Computed values

formula	space group	functional	unit cell volume [Å³]	number of formula units Z
MgCd₂Te₃	P3m1	GGA-PBEsol	203.7	1